First-principles data

Q: What does vdW-DF2 give for BaTe3 in P-421m?
A: The unit-cell volume is 325.1 Å³, the number of atoms in the cell is 8 and the volume per atom is 40.64 Å³.

Q: What does PBEsol give for SrCaRhGa in R3m?
A: The unit-cell volume (hexagonal axes) is 355.8 Å³ and the number of formula units Z is 3.

Task: estimate the MS2 result for CaAgGaAl2 in I4mm.
Answer: unit-cell volume 199.6 Å³ and number of formula units Z 2

Q: What does PBEsol give for VGe3 in Pm-3n?
A: The unit-cell volume (Z = 2) is 125.6 Å³.

Task: estimate the r2SCAN result for TaV4Mo3 in P4/mmm.
Answer: unit-cell volume (8 atoms) 116.8 Å³ and volume per atom 14.60 Å³

Q: What does PET-OMat-S (machine-learned potential) give for Zr2Nb2BiSb in Cmcm?
A: The unit-cell volume is 529.4 Å³ and the number of atoms in the cell is 24.

Q: What does PBEsol give for MoPt2Au2 in P-3m1?
A: The unit-cell volume (5 atoms) is 79.25 Å³.

Task: estimate the HSE06 result for Ag2HgGeTe2S2 in C2.
Answer: unit-cell volume 437.9 Å³ and number of atoms in the cell 16

Q: What does PET-MAD-S 1.6 (machine-learned potential) give for LiGaTe2 in I4/mcm?
A: The unit-cell volume (16 atoms) is 430.2 Å³ and the volume per atom is 26.89 Å³.

Q: What does WC give for InAlS2 in P-1?
A: The unit-cell volume is 184.0 Å³ and the number of formula units Z is 2.

Q: What does MACE-MPA-0 (machine-learned potential) give for GaB2P3 in Imm2?
A: The unit-cell volume (Z = 2) is 167.7 Å³.

Task: estimate the r2SCAN result for alpha-PbF2 in Pnma.
Answer: unit-cell volume 211.3 Å³ and number of formula units Z 4

Q: What does PET-MAD-S 1.6 (machine-learned potential) give for Sc4Ru3Pd in I4/mmm?
A: The unit-cell volume (Z = 4) is 530.5 Å³.

Q: What does PBEsol give for PtCuPTe2 in Cmc21?
A: The unit-cell volume (20 atoms) is 422.5 Å³.

Task: estimate the r2SCAN result for CuSn2 in Pnma.
Answer: unit-cell volume (Z = 4) 256.4 Å³

Task: estimate the r2SCAN result for ordered CsI0.75Cl0.25 in P4/mmm.
Answer: unit-cell volume (8 atoms) 364.4 Å³ and volume per atom 45.55 Å³

Task: estimate the PBE result for CeOs2Ir2B4 in P-4.
Answer: unit-cell volume (18 atoms) 232.4 Å³

Q: What does PET-MAD-S 1.6+D3(BJ) (machine-learned potential) give for ScAlN2 in P4/mmm?
A: The unit-cell volume is 39.33 Å³ and the number of formula units Z is 1.

Task: estimate the r2SCAN result for Sr2AmTaO6 in P21/c.
Answer: unit-cell volume (20 atoms) 292.8 Å³

Q: What does PBE give for zinc-blende GaN in F-43m?
A: The unit-cell volume (Z = 4) is 97.38 Å³.

Task: estimate the PBEsol result for Li2CdSiS2Te2 in Fmm2.
Answer: unit-cell volume (32 atoms) 784.2 Å³

Task: estimate the HSE06 result for Zr2TaC2N in I4/mmm.
Answer: unit-cell volume 143.4 Å³ and number of formula units Z 2

Task: estimate the PBEsol result for Y4Sb2Te3 in P-43m.
Answer: unit-cell volume 345.9 Å³ and number of formula units Z 1

Task: estimate the r2SCAN+rVV10 result for Rb2GdCl5 in Cmcm.
Answer: unit-cell volume 987.8 Å³, number of formula units Z 4 and volume per atom 30.87 Å³

Q: What does PET-OMat-S (machine-learned potential) give for SrSiO3 in R-3?
A: The unit-cell volume (hexagonal axes, Z = 6) is 360.2 Å³ and the volume per atom is 12.01 Å³.

Task: estimate the PBEsol result for orthorhombic tridymite (SiO2) in C2221.
Answer: unit-cell volume 366.5 Å³ and number of atoms in the cell 24

Task: estimate the rVV10 result for MoPtS4 in C2/m.
Answer: unit-cell volume (Z = 2) 233.0 Å³

Q: What does PBEsol give for B2 RhAl in Pm-3m?
A: The unit-cell volume (2 atoms) is 26.26 Å³.

Q: What does r2SCAN give for WRh2Al3 in P4/mmm?
A: The unit-cell volume (Z = 1) is 83.14 Å³ and the volume per atom is 13.86 Å³.

Task: estimate the TM result for MgZrN2 in R-3m.
Answer: unit-cell volume (hexagonal axes) 136.6 Å³ and number of atoms in the cell 12

Q: What does PET-OMat-S (machine-learned potential) give for BeHg3S4 in P-43m?
A: The unit-cell volume (8 atoms) is 185.1 Å³.

Task: estimate the LDA result for half-Heusler HoNiSb.
Answer: unit-cell volume 235.0 Å³ and number of formula units Z 4